Formula, Symmetry, Method, Result
La-Y-Au-Zn compound LaYAuZn, F-43m, DFT-r2SCAN, unit cell volume (16 atoms) 399.3 Å³
VB2O4, C2/c, DFT-r2SCAN, unit cell volume 222.3 Å³; number of formula units Z 4
SrPbCu2O2Te2, P3m1, r2SCAN+rVV10, unit cell volume 176.0 Å³; number of atoms in the cell 8
Mg4Se3S, R3m, DFT-HSE06, unit cell volume (hexagonal axes) 611.3 Å³; number of formula units Z 3
α-RbYW2O8, -, DFT-r2SCAN, unit cell volume 641.8 Å³; number of formula units Z 4; volume per atom 13.37 Å³
Sn8Ge4PbSi3, P3m1, PET-OMAD-S (machine-learned potential), unit cell volume (16 atoms) 462.1 Å³
VFe, Pm-3m, DFT-PBEsol, unit cell volume 22.90 Å³; number of atoms in the cell 2
Y3AlN4, R-3m, MACE-MPA-0 (machine-learned potential), unit cell volume (hexagonal axes) 315.8 Å³; number of formula units Z 3